Formula, Space group, Method, Maximum integrated spin magnetization within an atomic sphere [μB]
Cs2VTeSe2, C2/m, r2SCAN+rVV10, 0.49